Crystal, Symmetry, System, Method, Remark, Result
rock-salt CaPo, -, -, HSE06, -, "calculated smallest valence-to-conduction band separation at the same k-point 2.48 eV; calculated Eg^SOC 1.21 eV; calculated direct gap Eg,dir with spin-orbit coupling included 1.64 eV"
K₂Pa₂PuSe₆, C2/m, -, HSE06, -, calculated smallest valence-to-conduction band separation at the same k-point 0.53 eV
Mg₂PoTe, I4̄2d, -, HSE06+D3, -, calculated smallest valence-to-conduction band separation at the same k-point 2.70 eV; mass density 4.78 g/cc
CaGe4O9, C2, -, HSE06, -, calculated smallest valence-to-conduction band separation at the same k-point 5.17 eV; calculated Eg^SOC 5.17 eV
NaAgCl2, R-3m, -, HSE06, -, calculated smallest valence-to-conduction band separation at the same k-point 4.22 eV; calculated Eg^SOC 4.06 eV
Ge2Te3, C2/c, -, HSE06, -, calculated smallest valence-to-conduction band separation at the same k-point 1.61 eV; mass density 4.72 g/cc; energy relative to competing phases 8 meV/atom
C₂HCsN₈, Pc, -, r2SCAN+rVV10, -, calculated smallest valence-to-conduction band separation at the same k-point 4.18 eV
RbSmS₄, P4/nbm, -, HSE06, 4f levels left out, calculated smallest valence-to-conduction band separation at the same k-point 2.42 eV
InTeCl, P2₁/c, -, HSE06, -, "calculated smallest valence-to-conduction band separation at the same k-point 2.53 eV; calculated Eg^SOC 2.37 eV; calculated direct gap Eg,dir with spin-orbit coupling included 2.37 eV"
Mn₂SnF₆, P3̄1m, -, HSE06, -, calculated smallest valence-to-conduction band separation at the same k-point 4.87 eV; calculated Eg^SOC 4.41 eV
K₃DySc₂O₆, P6₃/mcm, -, HSE06, 4f levels left out, calculated smallest valence-to-conduction band separation at the same k-point 5.63 eV; calculated Eg^SOC 5.47 eV
NaSrAs, P6̄2m, -, GW (G0W0@r2SCAN), -, "calculated smallest valence-to-conduction band separation at the same k-point 2.00 eV; QP renormalization factor Z_VBM 0.76; QP weight at the CBM 0.78; calculated Eg^SOC 1.97 eV; calculated direct gap Eg,dir with spin-orbit coupling included 1.97 eV"
NaUTiO₅, C2/c, -, r2SCAN+U, -, calculated smallest valence-to-conduction band separation at the same k-point 2.54 eV; calculated Eg^SOC 2.20 eV
RbPbCoCl₅, C2/c, -, r2SCAN+U+rVV10, -, calculated smallest valence-to-conduction band separation at the same k-point 3.13 eV; calculated Eg^SOC 2.98 eV
TlPrMo₂O₈, P4/nnc, -, HSE06, 4f levels left out, "calculated smallest valence-to-conduction band separation at the same k-point 4.64 eV; calculated Eg^SOC 4.58 eV; calculated direct gap Eg,dir with spin-orbit coupling included 4.59 eV"
NbS₂Cl₂, C2/m, on the r2SCAN+rVV10 structure, an optimally tuned hybrid with spin-orbit coupling, -, calculated smallest valence-to-conduction band separation at the same k-point 2.59 eV